Calculated properties

crystal  space group  system  functional  remark  result  observed
CuZr2S4  Fd-3m  -  r²SCAN  -  mean on site force constant (Cu) 75 N/m; mean on site force constant (Zr) 144 N/m; mean on site force constant (S) 141 N/m  -
Ag2IrBr6  Fm-3m  -  PET-OMat-S (machine-learned potential)  -  formation energy -0.20 eV/atom  -
AgInSSe  I2_12_12_1, no. 24  (110) slab, terminated by AgInSe2 over S, from the bulk band edges  HSE06  -  surface electron affinity 4.91 eV  -
Co2Mn8PdPt  C2/m, no. 12  in the Co2PdPtNi8 lattice  PBEsol  doubtful  magnetic moment 0.02 μB/atom  -
La2(C4O4)(SO4)2·4H2O  P2_1/c, no. 14  -  r2SCAN+rVV10  -  electron mass (at 23° from the normal to the bc plane) 9.2 m_e; electron mass (along b) 10 m_e  -
Au2KP  I-42d, no. 122  biaxially strained by +1.5% in the (001) plane, cell otherwise fixed  TPSS  doubtful  electron effective mass 0.17 m_e  -
Y4SbTeSe2  P2/m  -  r2SCAN+rVV10  -  unscreened plasma energy of free electrons 3.71 eV; least unscreened plasma energy over polarisations 3.29 eV; lowest plasmon 15.82 eV; sunlight absorbed by an opaque piece 52 %; daylight through a 10 nm film 61 %; width of hyperbolic range 0.14 eV  -
F-43m GaAs (110) grown on P-4m2 AlGaAs2 (100) [zincblende (110)], coincidence cell 3  -  -  r2SCAN+rVV10 with HSE06 band edges  this method missed its lab check  valence offset (film less substrate) 0.29 eV; conduction offset (film less substrate) -0.15 eV  the interface of GaAs with Ga0.5Al0.5As: valence band offset 210 meV (GaAs's edge is the higher, deduced from modulation-doped p-channel heterojunction)
ScPt4Al3  R-3m  -  optB88-vdW  -  density of states within about 0.4 eV of the Fermi level 0.320 states/eV per atom  -
Ag8Ga4La  I4/mmm, no. 139  -  r²SCAN  -  field gradient Vzz (La) -0.64 ×10²¹ V/m²; field gradient's asymmetry (La) 0.00; quadrupole coupling size (La) 3.18 MHz; highest NQR line (La) 0.681 MHz; field gradient Vzz (Ga) -3.12 ×10²¹ V/m²; field gradient's asymmetry (Ga) 0.07  -
BaAl2Sb2O7  R32  -  r²SCAN  -  quadrupole coupling size (Al) 2.30 MHz; highest NQR line (Al) 0.690 MHz; field gradient Vzz (Sb) -34.5 ×10²¹ V/m²; field gradient's asymmetry (Sb) 0.00; quadrupole coupling size (Sb) 453 MHz; highest NQR line (Sb) 136 MHz  -
Ag2AlCuF6  C2/m, no. 12  -  r²SCAN  -  formation energy -2.26 eV/atom  -
CaMnO6Sr3  R-3c, no. 167  -  r2SCAN+U shifted to the HSE06 gap  -  onset of direct absorption at 1 per μm 4.09 eV; theoretical onset above band gap 0.00 eV; onset of direct absorption at 10 per μm 4.10 eV; direct absorption at 589 nm 0.00 per μm; efficiency of an ideal solar cell 0.5 μm thick by direct absorption 0.0 %  -
VFe3Si2  P-3m1  -  r²SCAN  -  bulk modulus 239 GPa  -
Cs2I4Pt  I4/mmm, no. 139  -  r2SCAN+rVV10 shifted to the HSE06 gap  -  refractive index at long wavelengths 1.90; electronic permittivity 3.61; refractive index at 589 nm 1.98; birefringence at long wavelengths 0.245; birefringence at 589 nm 0.306; onset of direct absorption at 1 per μm 3.39 eV  -
Fe2IrPt9  P4/mmm, no. 123  -  r²SCAN  -  sizes of spin moments (with spin-orbit coupling, Fe) 3.54 μB  -